Computed values

Task: estimate the r2SCAN result for GaY3N2 in P63/mmc.
Answer: theoretical band gap 0.00 eV

Q: What does r2SCAN+U give for Ni7CaO12 in Im-3?
A: The field gradient Vzz (Ca) is 0.00 ×10²¹ V/m², the field gradient Vzz (O) is -13.6 ×10²¹ V/m², the field gradient's asymmetry (O) is 0.40, the quadrupole coupling size (O) is 8.44 MHz and the highest NQR line (O) is 2.46 MHz.

Q: What does MACE-MPA-0 (a learned potential that was trained on PBE), at its own relaxed structure and not DFT's give for MgZn2-type Al2Hf?
A: The volume is 17.4 Å³/atom.

Q: What does r2SCAN+rVV10 give for Rb2AsH in Cmcm?
A: The distance to the next valence band is 0.00 eV.

Q: What does r2SCAN give for OsSr2NaO6 in P21/c?
A: The bulk over shear modulus is 2.00, the longitudinal sound speed is 4.85 km/s, the transverse sound speed is 2.66 km/s, the mean sound speed is 2.96 km/s, the Debye temperature is 371 K and the minimum lattice thermal conductivity is 1.0 W/(m K).

Task: estimate the PET-OMat-S (machine-learned potential) result for Ag2SnSbTe4 in P2/m (remark: without LO-TO splitting).
Answer: highest zone-center phonon 133 cm-1

Q: What does r2SCAN give for TiRhCsS3 in P21/m?
A: The formation energy is -1.24 eV/atom.

Q: What does r2SCAN+rVV10 give for NpTe2I2 in C2/m?
A: The cohesive energy is 3.48 eV/atom, the density is 6.17 g/cm³ and the formation energy with spin-orbit coupling is -0.870 eV/atom.

Task: estimate the r2SCAN+rVV10 result for YHI2 in R3m.
Answer: electron mass (in the ab plane) 1.3 m_e and electron mass (along c) 0.50 m_e

Q: What does r2SCAN+rVV10 give for MnNiCuSe3 in P21/m?
A: The magnetic moment is 0.41 μB/atom.

Q: What does r2SCAN give for Ca2AuN in Cmcm?
A: The percent change of axes for 1 percent of volume (a) is 0.37, the percent change of axes for 1 percent of volume (b) is 0.35 and the percent change of axes for 1 percent of volume (c) is 0.28.

Task: estimate the r2SCAN+rVV10 result for amorphous In91Mg9 oxide (remark: a learned potential made the glass).
Answer: density 6.704 g/cm³, Young's modulus 120.684 GPa, mean coordination of the cations 5.625, mean bond length 2.155 Å and formation energy -1.860 eV/atom